Zn2GeSiAs4 [I-42m, No. 121]; r2SCAN + spin-orbit coupling (remark: The undoped crystal's own electrons and holes change the coefficient by 10 μV/K or more up to 10¹⁹ per cm³ at 300 K, up to 10²⁰ at 600 K and up to 10²⁰ at 900 K, and the second set's often at heavier doping and lower temperature too. Those values, of which some even have their sign reversed, hang on the overlap, and on giving electrons and holes the same relaxation time. r2SCAN can close a real gap. HSE06 gives these bands a gap of 0.35 eV); undoped electrical conductivity over relaxation time at 300 K 1.0 ×10¹⁸ per Ω m s; undoped electrical conductivity over relaxation time at 600 K 3.2 ×10¹⁸ per Ω m s; undoped electrical conductivity over relaxation time at 900 K 6.4 ×10¹⁸ per Ω m s
Cu2HgSiSe4 [Pmn2_1, No. 31]; r2SCAN + spin-orbit coupling (remark: The undoped crystal's own electrons and holes change the coefficient by 10 μV/K or more up to 10¹⁹ per cm³ at 600 K and up to 10²⁰ at 900 K, and the second set's often at heavier doping and lower temperature too. Those values, of which some even have their sign reversed, hang on the gap, and on giving electrons and holes the same relaxation time. r2SCAN usually makes a gap too narrow. HSE06 gives these bands a gap of 1.01 eV); undoped electrical conductivity over relaxation time at 300 K 0.0049 ×10¹⁸ per Ω m s; undoped electrical conductivity over relaxation time at 600 K 0.22 ×10¹⁸ per Ω m s; undoped electrical conductivity over relaxation time at 900 K 0.97 ×10¹⁸ per Ω m s
chalcopyrite-type ZnGeP2; HSE06 + spin-orbit coupling; σ_a/τ (undoped, 900 K) 8.5e-05 ×10¹⁸ per Ω m s; undoped electrical conductivity over relaxation time along the c axis at 900 K 0.00010 ×10¹⁸ per Ω m s
Ga5As2PS3 [Pmm2, No. 25]; r2SCAN + spin-orbit coupling; undoped electrical conductivity over relaxation time at 900 K 0.00031 ×10¹⁸ per Ω m s
Cu2CdGeSe2S2 [C2, No. 5]; r2SCAN + spin-orbit coupling (remark: The undoped crystal's own electrons and holes change the coefficient by 10 μV/K or more up to 10¹⁸ per cm³ at 600 K and up to 10¹⁹ at 900 K, and the second set's often at heavier doping and lower temperature too. Those values, of which some even have their sign reversed, hang on the gap, and on giving electrons and holes the same relaxation time. r2SCAN usually makes a gap too narrow. HSE06 gives these bands a gap of 1.18 eV); σ/τ (undoped, best-conducting axis, 300 K) 0.00040 ×10¹⁸ per Ω m s; σ/τ (undoped, best-conducting axis, 600 K) 0.080 ×10¹⁸ per Ω m s; σ/τ (undoped, best-conducting axis, 900 K) 0.56 ×10¹⁸ per Ω m s; electrical conductivity divided by relaxation time (undoped, second-best conducting axis, 300 K) 0.00033 ×10¹⁸ per Ω m s; electrical conductivity divided by relaxation time (undoped, second-best conducting axis, 600 K) 0.068 ×10¹⁸ per Ω m s; electrical conductivity divided by relaxation time (undoped, second-best conducting axis, 900 K) 0.50 ×10¹⁸ per Ω m s
NaMgAs [P4/nmm, No. 129]; r2SCAN + spin-orbit coupling; σ_a/τ (undoped, 900 K) 0.00037 ×10¹⁸ per Ω m s; undoped electrical conductivity over relaxation time along the c axis at 900 K 0.00016 ×10¹⁸ per Ω m s
YbB6 [Pm-3m]; r2SCAN + spin-orbit coupling (remark: The undoped crystal's own electrons and holes change the coefficient by 10 μV/K or more up to 10²¹ per cm³ at 300 K, up to 10²¹ at 600 K and up to 10²¹ at 900 K, and the second set's often at heavier doping and lower temperature too. Those values, of which some even have their sign reversed, hang on the gap, and on giving electrons and holes the same relaxation time. r2SCAN usually makes a gap too narrow; The holes are so heavy that they may hop rather than move in bands, which the calculation assumes); undoped electrical conductivity over relaxation time at 300 K 28 ×10¹⁸ per Ω m s; undoped electrical conductivity over relaxation time at 600 K 73 ×10¹⁸ per Ω m s; undoped electrical conductivity over relaxation time at 900 K 120 ×10¹⁸ per Ω m s
Cd2Sn2SbP3 [C2, No. 5]; HSE06 + spin-orbit coupling; undoped electrical conductivity over relaxation time at 600 K 0.0013 ×10¹⁸ per Ω m s; undoped electrical conductivity over relaxation time at 900 K 0.033 ×10¹⁸ per Ω m s
Y4TiO4Se4 [C2/m, No. 12]; r2SCAN + spin-orbit coupling (remark: The undoped crystal's own electrons and holes change the coefficient by 10 μV/K or more up to 10¹⁸ per cm³ at 600 K and up to 10²⁰ at 900 K, and the second set's often at heavier doping and lower temperature too. Those values, of which some even have their sign reversed, hang on the gap, and on giving electrons and holes the same relaxation time. r2SCAN usually makes a gap too narrow. HSE06 gives these bands a gap of 1.18 eV); undoped electrical conductivity over relaxation time at 300 K 2.5e-05 ×10¹⁸ per Ω m s; undoped electrical conductivity over relaxation time at 600 K 0.033 ×10¹⁸ per Ω m s; undoped electrical conductivity over relaxation time at 900 K 0.42 ×10¹⁸ per Ω m s
C54 RuAl2; r2SCAN + spin-orbit coupling (remark: The undoped crystal's own electrons and holes change the coefficient by 10 μV/K or more up to 10¹⁸ per cm³ at 300 K, up to 10¹⁹ at 600 K and up to 10¹⁹ at 900 K, and the second set's often at heavier doping and lower temperature too. Those values hang on the gap, and on giving electrons and holes the same relaxation time. HSE06 gives these bands a gap of 0.58 eV); undoped electrical conductivity over relaxation time along the c axis at 300 K 0.060 ×10¹⁸ per Ω m s; undoped electrical conductivity over relaxation time along the c axis at 600 K 0.71 ×10¹⁸ per Ω m s; undoped electrical conductivity over relaxation time along the c axis at 900 K 2.1 ×10¹⁸ per Ω m s
SiTe2 [I-42d]; HSE06 + spin-orbit coupling; σ_a/τ (undoped, 900 K) 0.0010 ×10¹⁸ per Ω m s; undoped electrical conductivity over relaxation time along the c axis at 900 K 0.0013 ×10¹⁸ per Ω m s
Sr2Zn2O2TeS [P3m1]; r2SCAN + spin-orbit coupling (remark: The undoped crystal's own electrons and holes change the coefficient by 10 μV/K or more up to 10¹⁸ per cm³ at 900 K, and the second set's often at heavier doping and lower temperature too. Those values hang on the gap, and on giving electrons and holes the same relaxation time. r2SCAN usually makes a gap too narrow. HSE06 gives these bands a gap of 1.30 eV); undoped electrical conductivity over relaxation time at 600 K 0.00093 ×10¹⁸ per Ω m s; undoped electrical conductivity over relaxation time at 900 K 0.024 ×10¹⁸ per Ω m s
CuGa2AsTe2 [I-4m2, No. 119]; HSE06 + spin-orbit coupling; σ_a/τ (undoped, 600 K) 0.0014 ×10¹⁸ per Ω m s; σ_a/τ (undoped, 900 K) 0.041 ×10¹⁸ per Ω m s; undoped electrical conductivity over relaxation time along the c axis at 600 K 0.0012 ×10¹⁸ per Ω m s; undoped electrical conductivity over relaxation time along the c axis at 900 K 0.033 ×10¹⁸ per Ω m s
BiCuSe2 [Pnma, No. 62]; r2SCAN + spin-orbit coupling (remark: The undoped crystal's own electrons and holes change the coefficient by 10 μV/K or more up to 10¹⁹ per cm³ at 600 K and up to 10²⁰ at 900 K, and the second set's often at heavier doping and lower temperature too. Those values, of which some even have their sign reversed, hang on the gap, and on giving electrons and holes the same relaxation time. r2SCAN usually makes a gap too narrow); σ_a/τ (undoped, 300 K) 0.0038 ×10¹⁸ per Ω m s; σ_a/τ (undoped, 600 K) 0.45 ×10¹⁸ per Ω m s; σ_a/τ (undoped, 900 K) 2.8 ×10¹⁸ per Ω m s; undoped electrical conductivity over relaxation time along the b axis at 300 K 0.0025 ×10¹⁸ per Ω m s; undoped electrical conductivity over relaxation time along the b axis at 600 K 0.29 ×10¹⁸ per Ω m s; undoped electrical conductivity over relaxation time along the b axis at 900 K 1.8 ×10¹⁸ per Ω m s
BaCaSn [Pnma, No. 62]; r2SCAN + spin-orbit coupling (remark: The undoped crystal's own electrons and holes change the coefficient by 10 μV/K or more up to 10¹⁹ per cm³ at 600 K and up to 10²⁰ at 900 K, and the second set's often at heavier doping and lower temperature too. Those values, of which some even have their sign reversed, hang on the gap, and on giving electrons and holes the same relaxation time. r2SCAN usually makes a gap too narrow. HSE06 gives these bands a gap of 0.57 eV); undoped electrical conductivity over relaxation time at 300 K 0.00031 ×10¹⁸ per Ω m s; undoped electrical conductivity over relaxation time at 600 K 0.072 ×10¹⁸ per Ω m s; undoped electrical conductivity over relaxation time at 900 K 0.53 ×10¹⁸ per Ω m s
C12H2AgBr2N4 [P-1, No. 2]; HSE06 + spin-orbit coupling; σ/τ (undoped, best-conducting axis, 300 K) 0.00014 ×10¹⁸ per Ω m s; σ/τ (undoped, best-conducting axis, 600 K) 0.056 ×10¹⁸ per Ω m s; σ/τ (undoped, best-conducting axis, 900 K) 0.40 ×10¹⁸ per Ω m s; electrical conductivity divided by relaxation time (undoped, second-best conducting axis, 300 K) 6.9e-05 ×10¹⁸ per Ω m s; electrical conductivity divided by relaxation time (undoped, second-best conducting axis, 600 K) 0.029 ×10¹⁸ per Ω m s; electrical conductivity divided by relaxation time (undoped, second-best conducting axis, 900 K) 0.21 ×10¹⁸ per Ω m s
Li7Ge2 [Cmmm, No. 65]; r2SCAN + spin-orbit coupling (remark: The undoped crystal's own electrons and holes change the coefficient by 10 μV/K or more up to 10²¹ per cm³ at 300 K, up to 10²¹ at 600 K and up to 10²¹ at 900 K, and the second set's often at heavier doping and lower temperature too. Those values, of which some even have their sign reversed, hang on the overlap, and on giving electrons and holes the same relaxation time. r2SCAN can close a real gap. HSE06 gives these bands no gap); undoped electrical conductivity over relaxation time at 300 K 130 ×10¹⁸ per Ω m s; undoped electrical conductivity over relaxation time at 600 K 120 ×10¹⁸ per Ω m s; undoped electrical conductivity over relaxation time at 900 K 120 ×10¹⁸ per Ω m s
W3MoSe4S4 [P-6m2, No. 187]; HSE06 + spin-orbit coupling; σ_a/τ (undoped, 600 K) 0.00082 ×10¹⁸ per Ω m s; σ_a/τ (undoped, 900 K) 0.028 ×10¹⁸ per Ω m s
BiInO4 [P2/c, No. 13]; r2SCAN + spin-orbit coupling (remark: The undoped crystal's own electrons and holes change the coefficient by 10 μV/K or more up to 10¹⁹ per cm³ at 300 K, up to 10²⁰ at 600 K and up to 10²¹ at 900 K, and the second set's often at heavier doping and lower temperature too. Those values, of which some even have their sign reversed, hang on the gap, and on giving electrons and holes the same relaxation time. r2SCAN usually makes a gap too narrow. HSE06 gives these bands a gap of 1.16 eV); undoped electrical conductivity over relaxation time at 300 K 0.037 ×10¹⁸ per Ω m s; undoped electrical conductivity over relaxation time at 600 K 1.0 ×10¹⁸ per Ω m s; undoped electrical conductivity over relaxation time at 900 K 3.4 ×10¹⁸ per Ω m s
ZnGaSnSb3 [Imm2, No. 44]; r2SCAN + spin-orbit coupling (remark: The undoped crystal's own electrons and holes change the coefficient by 10 μV/K or more up to 10¹⁹ per cm³ at 300 K, up to 10²⁰ at 600 K and up to 10²⁰ at 900 K, and the second set's often at heavier doping and lower temperature too. Those values, of which some even have their sign reversed, hang on the gap, and on giving electrons and holes the same relaxation time. r2SCAN can close a real gap); σ_a/τ (undoped, 300 K) 0.73 ×10¹⁸ per Ω m s; σ_a/τ (undoped, 600 K) 3.2 ×10¹⁸ per Ω m s; σ_a/τ (undoped, 900 K) 7.2 ×10¹⁸ per Ω m s; undoped electrical conductivity over relaxation time along the b axis at 300 K 1.1 ×10¹⁸ per Ω m s; undoped electrical conductivity over relaxation time along the b axis at 600 K 4.3 ×10¹⁸ per Ω m s; undoped electrical conductivity over relaxation time along the b axis at 900 K 8.9 ×10¹⁸ per Ω m s
alpha-SnS; HSE06 + spin-orbit coupling; undoped electrical conductivity over relaxation time at 600 K 0.0076 ×10¹⁸ per Ω m s; undoped electrical conductivity over relaxation time at 900 K 0.11 ×10¹⁸ per Ω m s
AgAuS [P2_1/m, No. 11]; r2SCAN + spin-orbit coupling (remark: The undoped crystal's own electrons and holes change the coefficient by 10 μV/K or more up to 10¹⁸ per cm³ at 600 K and up to 10¹⁹ at 900 K, and the second set's often at heavier doping and lower temperature too. Those values, of which some even have their sign reversed, hang on the gap, and on giving electrons and holes the same relaxation time. r2SCAN usually makes a gap too narrow. HSE06 gives these bands a gap of 0.75 eV); σ/τ (undoped, best-conducting axis, 300 K) 0.0023 ×10¹⁸ per Ω m s; σ/τ (undoped, best-conducting axis, 600 K) 0.20 ×10¹⁸ per Ω m s; σ/τ (undoped, best-conducting axis, 900 K) 1.1 ×10¹⁸ per Ω m s; electrical conductivity divided by relaxation time (undoped, second-best conducting axis, 300 K) 0.0010 ×10¹⁸ per Ω m s; electrical conductivity divided by relaxation time (undoped, second-best conducting axis, 600 K) 0.12 ×10¹⁸ per Ω m s; electrical conductivity divided by relaxation time (undoped, second-best conducting axis, 900 K) 0.79 ×10¹⁸ per Ω m s
MgHfN2 [I41/amd]; HSE06 + spin-orbit coupling; undoped electrical conductivity over relaxation time at 900 K 0.00012 ×10¹⁸ per Ω m s
Sr4Bi2O [I4mm, No. 107]; r2SCAN + spin-orbit coupling (remark: The undoped crystal's own electrons and holes change the coefficient by 10 μV/K or more up to 10¹⁸ per cm³ at 900 K, and the second set's often at heavier doping and lower temperature too. Those values hang on the gap, and on giving electrons and holes the same relaxation time. r2SCAN usually makes a gap too narrow. HSE06 gives these bands a gap of 0.88 eV); undoped electrical conductivity over relaxation time at 600 K 0.0019 ×10¹⁸ per Ω m s; undoped electrical conductivity over relaxation time at 900 K 0.041 ×10¹⁸ per Ω m s
VAs2 [C2/m, No. 12]; r2SCAN + spin-orbit coupling (remark: The undoped crystal's own electrons and holes change the coefficient by 10 μV/K or more up to 10²¹ per cm³ at 300 K, up to 10²¹ at 600 K and up to 10²¹ at 900 K, and the second set's often at heavier doping and lower temperature too. Those values, of which some even have their sign reversed, hang on the overlap, and on giving electrons and holes the same relaxation time. r2SCAN can close a real gap. HSE06 gives these bands no gap); σ_3/τ (undoped, 300 K) 17 ×10¹⁸ per Ω m s; σ_3/τ (undoped, 600 K) 23 ×10¹⁸ per Ω m s; σ_3/τ (undoped, 900 K) 30 ×10¹⁸ per Ω m s
RuSi2 [Cmce, No. 64]; r2SCAN + spin-orbit coupling (remark: The undoped crystal's own electrons and holes change the coefficient by 10 μV/K or more up to 10¹⁸ per cm³ at 900 K, and the second set's often at heavier doping and lower temperature too. Those values hang on the gap, and on giving electrons and holes the same relaxation time. HSE06 gives these bands a gap of 1.13 eV); σ_a/τ (undoped, 600 K) 0.0037 ×10¹⁸ per Ω m s; σ_a/τ (undoped, 900 K) 0.086 ×10¹⁸ per Ω m s; undoped electrical conductivity over relaxation time along the b axis at 600 K 0.0033 ×10¹⁸ per Ω m s; undoped electrical conductivity over relaxation time along the b axis at 900 K 0.086 ×10¹⁸ per Ω m s; undoped electrical conductivity over relaxation time along the c axis at 600 K 0.0029 ×10¹⁸ per Ω m s; undoped electrical conductivity over relaxation time along the c axis at 900 K 0.071 ×10¹⁸ per Ω m s
Zr2TiSe6 [C2/m, No. 12]; r2SCAN + spin-orbit coupling (remark: The undoped crystal's own electrons and holes change the coefficient by 10 μV/K or more up to 10¹⁹ per cm³ at 300 K, up to 10²⁰ at 600 K and up to 10²⁰ at 900 K, and the second set's often at heavier doping and lower temperature too. Those values hang on the gap, and on giving electrons and holes the same relaxation time. r2SCAN usually makes a gap too narrow. HSE06 gives these bands a gap of 0.47 eV); undoped electrical conductivity over relaxation time at 300 K 0.34 ×10¹⁸ per Ω m s; undoped electrical conductivity over relaxation time at 600 K 2.9 ×10¹⁸ per Ω m s; undoped electrical conductivity over relaxation time at 900 K 7.6 ×10¹⁸ per Ω m s
Bi3SeS3 [P2_1/m, No. 11]; r2SCAN + spin-orbit coupling (remark: The undoped crystal's own electrons and holes change the coefficient by 10 μV/K or more up to 10²¹ per cm³ at 300 K, up to 10²¹ at 600 K and up to 10²¹ at 900 K, and the second set's often at heavier doping and lower temperature too. Those values, of which some even have their sign reversed, hang on the overlap, and on giving electrons and holes the same relaxation time. r2SCAN can close a real gap. HSE06 gives these bands no gap); σ/τ (undoped, best-conducting axis, 300 K) 370 ×10¹⁸ per Ω m s; σ/τ (undoped, best-conducting axis, 600 K) 360 ×10¹⁸ per Ω m s; σ/τ (undoped, best-conducting axis, 900 K) 350 ×10¹⁸ per Ω m s; electrical conductivity divided by relaxation time (undoped, second-best conducting axis, 300 K) 230 ×10¹⁸ per Ω m s; electrical conductivity divided by relaxation time (undoped, second-best conducting axis, 600 K) 230 ×10¹⁸ per Ω m s; electrical conductivity divided by relaxation time (undoped, second-best conducting axis, 900 K) 220 ×10¹⁸ per Ω m s
BaSrTi2N4 [P4mm, No. 99]; r2SCAN + spin-orbit coupling (remark: The undoped crystal's own electrons and holes change the coefficient by 10 μV/K or more up to 10¹⁸ per cm³ at 900 K, and the second set's often at heavier doping and lower temperature too. Those values hang on the gap, and on giving electrons and holes the same relaxation time. r2SCAN usually makes a gap too narrow. HSE06 gives these bands a gap of 1.83 eV); σ_a/τ (undoped, 600 K) 0.00066 ×10¹⁸ per Ω m s; σ_a/τ (undoped, 900 K) 0.037 ×10¹⁸ per Ω m s; undoped electrical conductivity over relaxation time along the c axis at 600 K 5.1e-06 ×10¹⁸ per Ω m s; undoped electrical conductivity over relaxation time along the c axis at 900 K 0.00022 ×10¹⁸ per Ω m s
BiSbTe [Pnma, No. 62]; r2SCAN + spin-orbit coupling (remark: The undoped crystal's own electrons and holes change the coefficient by 10 μV/K or more up to 10²⁰ per cm³ at 300 K, up to 10²⁰ at 600 K and up to 10²¹ at 900 K, and the second set's often at heavier doping and lower temperature too. Those values, of which some even have their sign reversed, hang on the overlap, and on giving electrons and holes the same relaxation time. r2SCAN can close a real gap. HSE06 gives these bands no gap); undoped electrical conductivity over relaxation time at 300 K 13 ×10¹⁸ per Ω m s; undoped electrical conductivity over relaxation time at 600 K 18 ×10¹⁸ per Ω m s; undoped electrical conductivity over relaxation time at 900 K 25 ×10¹⁸ per Ω m s
inverse perovskite Sc3AlC; HSE06 + spin-orbit coupling; undoped electrical conductivity over relaxation time at 300 K 22 ×10¹⁸ per Ω m s; undoped electrical conductivity over relaxation time at 600 K 24 ×10¹⁸ per Ω m s; undoped electrical conductivity over relaxation time at 900 K 27 ×10¹⁸ per Ω m s
OsSi2 [C2/m, No. 12]; HSE06 + spin-orbit coupling; σ_3/τ (undoped, 300 K) 0.018 ×10¹⁸ per Ω m s; σ_3/τ (undoped, 600 K) 0.50 ×10¹⁸ per Ω m s; σ_3/τ (undoped, 900 K) 1.8 ×10¹⁸ per Ω m s